{"formula": "FeWF6", "sg": "Fm-3m", "xc": "DFT (PBEsol)", "remark": "another spin order may be lower", "magnetic moment per formula unit [μB]": 2.0}
{"formula": "rutile molybdenum(IV) oxide", "xc": "PBE+D3(BJ)-ATM", "magnetic moment [μB per formula unit]": 1.98}
{"formula": "BaMgSnS4", "sg": "I-4", "xc": "r2SCAN+rVV10", "total spin moment [μB/formula unit]": 0.00}
{"formula": "SrInBi", "sg": "P4/nmm", "xc": "r2SCAN+rVV10", "magnetic moment per formula unit [μB]": 0.00}
{"formula": "Mn2NiZnC", "sg": "P4/mmm", "xc": "DFT (PBEsol)", "remark": "other calculations of this phase find no net moment", "net magnetic moment [μB/formula unit]": 4.05}
{"formula": "RaSc2Se4", "sg": "Pnma", "xc": "r2SCAN+rVV10", "magnetic moment [μB per formula unit]": 0.00}
{"formula": "HfIr", "sg": "Pnma", "xc": "DFT (PBE)", "total magnetic moment [μB/formula unit]": 0.00}
{"formula": "AgSbV2O6", "sg": "R3", "xc": "DFT (PBE)", "remark": "another spin order may be lower", "net moment per formula unit [μB]": 2.0}
{"formula": "NaLiZn2N2", "sg": "R-3m", "xc": "r2SCAN meta-GGA", "magnetic moment [μB per formula unit]": 0.00}
{"formula": "In3Ga4Sb3Te6", "sg": "F222", "xc": "HSE06 hybrid DFT", "total magnetic moment [μB/formula unit]": 0.00}
{"formula": "Sc5GeSe5", "sg": "C2/m", "xc": "r2SCAN meta-GGA", "total magnetic moment [μB per formula unit]": 0.00}
{"formula": "PbBiO2Br (lead bismuth oxybromide)", "sg": "P4/mmm", "xc": "r2SCAN+rVV10", "magnetic moment [μB/formula unit]": 0.00}
{"formula": "SrAg2In", "sg": "Pnma", "xc": "r2SCAN meta-GGA", "magnetic moment [μB per formula unit]": 0.00}
{"formula": "orthorhombic VIr", "xc": "DFT-LDA", "net magnetic moment [μB/formula unit]": 0.00}
{"formula": "CrGa2S4", "sg": "P-3m1", "xc": "r2SCAN+rVV10", "remark": "another spin order may be lower", "magnetic moment [μB/formula unit]": 3.85}
{"formula": "NiIr2Zn", "sg": "P4/mmm", "xc": "r2SCAN meta-GGA", "remark": "the magnetic order is undecided", "total moment μ_tot [μB per formula unit]": 1.49}
{"formula": "Zr2VFe3", "sg": "R-3m", "xc": "r2SCAN meta-GGA", "remark": "doubtful", "total magnetic moment per formula unit [μB]": 3.90}
{"formula": "CaIBr", "sg": "P21/c", "xc": "DFT (PBE)", "net magnetic moment [μB per formula unit]": 0.00}
{"formula": "Fe2Au4Pd3", "sg": "C2/m", "xc": "TASK", "remark": "another spin order may be lower", "magnetic moment [μB per formula unit]": 7.60}
{"formula": "Fe3GaCd2", "sg": "P4/mmm", "xc": "DFT (PBEsol)", "remark": "doubtful: the cells may differ in a second way, such as a distortion that only some of them made, so their differences needn't come from the stated change; another spin order may be lower", "total magnetic moment per formula unit [μB]": 6.71}
{"formula": "CoAu4Ni2Cu", "sg": "P4mm", "xc": "optB86b-vdW", "remark": "another spin order may be lower", "net moment [μB/formula unit]": 2.09}
{"formula": "Ca3Nb2O8", "sg": "C2/m", "xc": "r2SCAN meta-GGA", "net moment per formula unit [μB]": 0.00}
{"formula": "NbVW2O10", "sg": "C2", "xc": "HSE06 hybrid DFT", "remark": "another spin order may be lower", "total magnetic moment per formula unit [Bohr magnetons]": 2.00}
{"formula": "CsAgRuBr5Cl", "sg": "P1", "xc": "HSE06 hybrid DFT", "remark": "another spin order may be lower", "net moment per formula unit [μB]": 2.00}
{"formula": "Ag2VSiO5", "sg": "P4/nmm", "xc": "PBE+U", "remark": "another spin order may be lower", "total magnetic moment per formula unit [Bohr magnetons]": 1.00}
{"formula": "Zr3Nb2Ge3", "sg": "Cmcm", "xc": "r2SCAN meta-GGA", "magnetic moment [μB per formula unit]": 0.00}
{"formula": "NaLa8H8S6", "sg": "R3m", "xc": "r2SCAN meta-GGA", "total magnetic moment per formula unit [μB]": 0.00}
{"formula": "MnAsO4·H2O", "sg": "C2/c", "xc": "DFT (PBEsol)", "total spin moment [μB/formula unit]": 0.00}
{"formula": "Li2AuGe", "sg": "F-43m", "xc": "r2SCAN meta-GGA", "total magnetic moment [μB per formula unit]": 0.00}
{"formula": "YZrSn", "sg": "P4/nmm", "xc": "DFT (PBEsol)", "net magnetic moment [μB per formula unit]": 0.00}
{"formula": "TiVAl2", "sg": "I4/mmm", "xc": "DFT (PBEsol)", "total moment μ_tot [μB per formula unit]": 0.00}
{"formula": "MgNi3O7", "sg": "R-3", "xc": "r2SCAN meta-GGA", "magnetic moment [μB/formula unit]": 0.00}